Calculated properties

Q: What does r²SCAN give for a neutral Co vacancy defect in Ta4Co2C (space group Fd-3m) (at the Co-rich extreme)?
A: The defect formation energy (no ionic relaxation) is 2.35 eV and the net moment change is -1.9 μB.

Q: What does r2SCAN+rVV10 give for YOCl (space group R-3m)?
A: The m_n* parallel to the (001) plane is 0.86 m_e.

Task: estimate the HSE06 result for an O dopant on a F site in RhSF (space group P3m1).
Answer: acceptor ionization energy (0/-) 0.76 eV and charge-state transition level (0/-) under the CBM 1.29 eV

Q: What does r2SCAN shifted to the HSE06 gap give for MgMnSe2 (space group R-3m)?
A: The computed blueshift of the absorption onset from the bandgap is 0.50 eV, the E_onset (direct absorption, α = 10/μm) is 3.28 eV, the α at 589 nm (direct transitions only) is 0.00 per μm and the theoretical maximum power conversion efficiency of a 0.5 μm thick solar cell from direct absorption is 5.6 %.

Task: estimate the HISS result for Hg3ZnSeTe3 (space group Pmm2) (under biaxial strain of +2.4% in the (001) plane, other dimensions fixed).
Answer: computed minimum direct band gap 0.540 eV, energy difference ΔE with respect to the unstrained lattice 11.55 meV/atom and mean in-plane stress σ_∥ (positive = tensile) 2.337 GPa

Q: What does r²SCAN give for the (10-12) surface of LiCrS2 (space group P63mc)?
A: The surface formation energy is 0.80 J/m^2.

Task: estimate the r2SCAN+U + SOC result for p-type carriers in Zn2Ni3O8 (space group C2/m) (remark: The undoped crystal's own electrons and holes change the coefficient by 10 μV/K or more up to 10¹⁹ per cm³ at 900 K, and the second set's often at heavier doping and lower temperature too. Those values hang on the gap, and on giving electrons and holes the same relaxation time. HSE06 gives these bands a gap of 2.32 eV).
Answer: Seebeck coefficient (1e+18 cm⁻³ doping, 600 K) 762 uV/K, Seebeck coefficient (1e+19 cm⁻³ doping, 600 K) 566 uV/K, Seebeck coefficient (1e+20 cm⁻³ doping, 600 K) 368 uV/K and Seebeck coefficient (1e+21 cm⁻³ doping, 600 K) 171 uV/K

Q: What does r²SCAN give for TiMoFe4 (space group F-43m)?
A: The magnetic moment is 1.57 μ_B/atom.

Q: What does r²SCAN give for BaCrS2 (space group P4/nmm) (↑↓↑↓ spin order)?
A: The magnetic moment is 0.00 μ_B/atom.

Q: What does HSE06 give for ScZrRhCu (space group F-43m) (+0.75% biaxial strain in the (001) plane)?
A: The lowest Γ-point phonon frequency excluding acoustic modes (imaginary reported as negative) is 68.75 cm^-1.

Task: estimate the r2SCAN+rVV10 result for SrAlSb (space group Pnma).
Answer: elastic constant C44 18.8 GPa, elastic constant C55 24.6 GPa and elastic constant C66 36.6 GPa

Q: What does r2SCAN+rVV10 with HSE06 band edges give for an Al dopant on a Zn site in Sr2ZnP2 (space group Ibam) (growth conditions giving the lowest defect formation energy)?
A: The defect formation energy ΔH_D,q (q = +1, E_F = E_V) is -0.60 eV and the defect formation energy ΔH_D,q (q = 0, E_F = E_V) is 0.77 eV.

Task: estimate the r²SCAN result for NaLaMgWO6 (space group C2/m).
Answer: dE_g/dP 12.3 meV/GPa, computed band gap volume deformation potential -1.69 eV, computed derivative of the smallest direct gap with respect to ln V -1.16 eV and bulk modulus −V(∂P/∂V) 137 GPa

Q: What does LDA give for Ta6HfRu (space group I4/mmm)?
A: The electronic density of states near the Fermi level (within about 0.2 eV) is 0.976 states/eV per atom.

Task: estimate the r²SCAN result for HfTi3N4 (space group Pm-3m) (T = 300 K).
Answer: force from third-order IFCs as % of that from second-order IFCs at classical thermal displacements 12, percentage contribution of four-phonon processes to the scattering of heat-carrying phonons 11 and tunnelling contribution as a percentage of thermal conductivity 1

Q: What does PBEsol give for a neutral Ga-on-Al antisite (site 5 of 5) in GaAl7N8 (space group Amm2) (64-atom cell, from the pure elements) (remark: doubtful: the cell isn't fully relaxed)?
A: The formation energy E_f is 2.27 eV.

Task: estimate the r²SCAN result for Ba3Mg2Zn4 (space group C2/m).
Answer: elastic constant C44 16.0 GPa, elastic constant C55 7.2 GPa, elastic constant C66 5.8 GPa, elastic constant C15 -5.0 GPa, elastic constant C25 2.4 GPa and elastic constant C35 2.5 GPa

Q: What does r²SCAN give for Li4PtRhO6 (space group C2)?
A: The main component V_zz of the EFG tensor at Rh is -18.1 ×10²¹ V/m² and the EFG asymmetry parameter η at the Rh site is 0.02.

Q: What does r2SCAN+rVV10 give for C25H32F6NO2PRu (space group P1)?
A: The formation energy from the elements is -0.44 eV/atom.

Q: What does r²SCAN give for HfZrCSb (space group P-6m2)?
A: The DOS-weighted average of E − E_F over occupied Sb 5s states is -9.94 eV, the Sb 5p electron count per atom (filled states) is 3.5 and the DOS-weighted average of E − E_F over occupied Sb 5p states is -3.43 eV.

Task: estimate the r2SCAN+rVV10 result for CsGaBr3 (space group P2_1/c).
Answer: electron effective mass at 2° from the a axis 0.89 m_e, m_e*[010] 2.1 m_e and conduction-band effective mass at 2° from the normal to the (001) plane 4.4 m_e

Task: estimate the r²SCAN result for MgWPd6 (space group P4/mmm).
Answer: incompressibility 181 GPa

Task: estimate the PBEsol+DMFT result for the (110) CrMn2Ga surface (space group P4/mmm) (d_slab = 6.0 Å).
Answer: computed E_g 0.00 eV

Q: What does r²SCAN give for trigonal K3Na(SeO4)2?
A: The Fröhlich polaron constant α of conduction electrons is 5.44, the binding energy of the electron polaron is 165 meV, the conduction-band polaron mass is 2.9 m_e and the average LO phonon energy is 28 meV.

Task: estimate the r2SCAN+rVV10 with HSE06 band edges result for F-43m AlAs(100) on F-43m BeTe(100), fit 2.
Answer: ΔE_v (AlAs relative to BeTe) -0.63 eV

Task: estimate the r2SCAN with HSE06 band edges result for an Al dopant on a Zn site in Zn3BeO4 (space group Pmn2_1) (Wyckoff site 4b, x = 0.25, y = 0.33, z = 0.5) (remark: further charges may be stable).
Answer: donor ionization energy (+/0) 0.06 eV

Task: estimate the r2SCAN+U result for RbNi(CO3)2 (space group C2/c).
Answer: avg. Bader charge (Rb) 0.89 e, avg. Bader charge (Ni) 1.51 e, avg. Bader charge (C) 2.40 e and avg. Bader charge (O) -1.20 e

Task: estimate the r2SCAN+rVV10 shifted to the HSE06 gap result for C13H12AlCl3N2 (space group P-1).
Answer: refractive index n for 589 nm light polarised at 17° to the c axis 1.68, index of refraction at 12° to the a-axis for a wavelength of 589 nm 1.76 and RI at 589 nm (vibration direction 32° from b) 1.96

Q: What does r²SCAN give for La3Pt4Sn4 (space group Immm)?
A: The resistivity–mean free path product along the worst axis is 32.1 ×10⁻¹⁶ Ω m².

Task: estimate the r²SCAN result for Sc8MgAg2 (space group C2/m).
Answer: main component V_zz of the EFG tensor at Mg 0.82 ×10²¹ V/m², EFG asymmetry parameter η at the Mg site 0.63, magnitude of the Mg quadrupole coupling constant 3.93 MHz, highest Mg NQR frequency 1.10 MHz, main component V_zz of the EFG tensor at Ag 2.50 ×10²¹ V/m² and EFG asymmetry parameter η at the Ag site 0.20

Task: estimate the BEEF-vdW result for HfZrC (space group Pmn2_1).
Answer: cell volume per atom 16.8 A^3/atom

Task: estimate the r2SCAN + SOC result for TiFe2Pt8 (space group C2/m).
Answer: orbital magnetic moment of titanium with spins along the b axis -0.009 μB